Simulation summary

compound, symmetry, theory, conventional cell volume [Å³], number of atoms in the cell
Nb2Au, P-1, PBEsol, 104.3, 6